Compound; Theory; Energy per unit interface area [J/m²]
Cd2SeTe(001)/ScSi interface; DFT-r2SCAN; -0.335
InGaAs2(110)/ScSi interface; DFT-r2SCAN; 0.13
Re on ZnS(110); DFT-r2SCAN; 1.70
GaN(000-1)/Pd2As interface; DFT-r2SCAN; 1.76
GaN(000-1)/Mo2S3 interface; DFT-r2SCAN; 1.63
Si(111)/TiSi interface, with interfacial Te; DFT-r2SCAN; 1.42
HfMo2 on 6H-SiC(0001); DFT-r2SCAN; 0.58
V3Pd on InAlAs2(001); DFT-r2SCAN; 0.78
VIr3 on GaN(000-1); DFT-r2SCAN; 2.03
AlGaN2(10-10)/HfGa3 interface; DFT-r2SCAN; 0.95
InGaP2(001)/AuSn interface; DFT-r2SCAN; 0.58
YIr on Ga2AsP(001); DFT-r2SCAN; -0.51
Si(001)/Hf5Si3 interface, with interfacial In; DFT-r2SCAN; 0.95
α-Ga2O3(11-20)/ScB12 interface; DFT-r2SCAN; -2.09
CdS(10-10)/TaPd3 interface; DFT-r2SCAN; 0.98
InGaAs2(110)/Pt interface; DFT-r2SCAN; -0.556